DFT results

r2SCAN with HSE06 band edges predicts that a silver vacancy (VAg) in AgCuGa2Se4 (I-4, no. 82) has an ε(0/-1) − Ev of 0.05 eV and an Ec − ε(0/-1) of 1.26 eV.